{"formula": "Sb (0001) on 4H-structured SiC (10−10)", "xc": "r2SCAN+rVV10", "remark": "this method failed its lab check", "work of separation [J m-2]": 1.46, "Young contact angle θY [degrees]": 0}
{"formula": "orthorhombic RbNb3O8", "sg": "Pmmn", "xc": "r2SCAN shifted to the HSE06 gap", "index of refraction for a-polarized light (589 nm)": 1.97, "refractive index n along [010] at λ = 589 nm": 2.07, "refractive index for 589 nm light polarised parallel to the c-axis": 1.99}
{"formula": "CaLaAlO4", "sg": "Pnma", "xc": "an estimate of Ce³⁺'s light (r2SCAN+U ΔSCF and a learned potential's force constants)", "predicted Stokes shift ΔS of the Ce³⁺ activator [eV]": 0.46, "estimated bandwidth of each component of the Ce³⁺ emission doublet at 300 K [meV]": 292}
{"formula": "hexagonal FeCo4Pd", "sg": "P6/mmm", "xc": "PBEsol", "Poisson's ratio (Voigt–Reuss–Hill average)": 0.333, "polycrystalline P-wave velocity [km s⁻¹]": 5.838, "polycrystalline shear wave velocity [km s⁻¹]": 2.920, "θD^el [K]": 432.4}
{"formula": "orthorhombic Ba3GeS5", "sg": "Pnma", "expt.": "band gap = 3.0 eV (orthorhombic, single crystal)", "xc": "HSE06", "calculated minimum direct band gap [eV]": 3.27, "calculated SOC-corrected band gap [eV]": 3.16}
{"formula": "tetragonal KNaPrTaO5", "sg": "P4/nmm", "xc": "r2SCAN", "remark": "4f levels left out", "distance to the convex hull [meV per atom]": 0.0, "theoretical density [g/cm^3]": 5.60, "spin-orbit-corrected formation energy per atom [eV atom⁻¹]": -2.944}
{"formula": "tetragonal MgNbPd6", "sg": "P4/mmm", "xc": "r2SCAN", "remark": "metallic, and in good metals electrons carry most of the heat", "carrier thermal conductivity at 300 K according to the Wiedemann–Franz law [W/(m·K)]": 46, "Pugh ratio (K/G)": 2.20, "longitudinal sound velocity [km s⁻¹]": 5.23, "vt [km s⁻¹]": 2.78, "average sound speed v_avg [km s⁻¹]": 3.11, "Debye temperature [K]": 374, "amorphous limit of the lattice thermal conductivity [W/(m·K)]": 0.98}
{"formula": "Lu5Y11O24", "sg": "P1", "xc": "r2SCAN", "maximum Pockels coefficient r_max [pm/V]": 0.15, "maximum n³r [pm/V]": 1.12, "highest n³r normalized by the relative permittivity in the field direction [pm/V]": 0.09}
{"formula": "monoclinic Na2BiInS4", "sg": "P2/m", "xc": "r2SCAN", "distance to the convex hull [meV per atom]": 18, "atomization energy per atom [eV atom⁻¹]": 3.31, "theoretical density [g/cm^3]": 4.59, "spin-orbit-corrected formation energy per atom [eV atom⁻¹]": -0.928}
{"formula": "cubic Mg4PdAg", "sg": "F-43m", "xc": "r2SCAN", "unscreened Drude plasma frequency ħω_p [eV]": 4.85, "lowest plasmon excitation energy [eV]": 8.92, "plasmonic quality factor −ε1/ε2 at 633 nm": 1.2, "opaque-surface solar absorptance α_sol [%]": 22, "T_lum (film thickness 10 nm) [%]": 25, "interband ε2 averaged over 800–2500 nm": 42}
{"formula": "NiHf2N2", "sg": "I4/mmm", "xc": "r2SCAN", "g(EF) [per eV per atom]": 0.33}
{"formula": "rhombohedral Ga2AlB2N5", "sg": "R3m", "xc": "HISS", "calculated energy gap [eV]": 4.78}
{"formula": "CuNi2PtO5", "sg": "Cmcm", "xc": "r2SCAN+U", "remark": "the magnetic order is undecided", "net spin moment [μB per atom]": 0.00}
{"formula": "monoclinic Ba3Sn2P4", "sg": "P2_1/c", "case": "119Sn Mössbauer spectrum", "xc": "r2SCAN+rVV10", "average isomer shift relative to CaSnO3 or SnO2 [mm/s]": 1.74}
{"formula": "(1 1 0)-oriented monoclinic AgGaTeSe surface", "sg": "Cc", "xc": "r2SCAN", "surface energy per unit area [J m-2]": 0.32}
{"formula": "tetragonal BaNi2Sb2", "sg": "I4/mmm", "xc": "r2SCAN", "calculated energy gap [eV]": 0.00}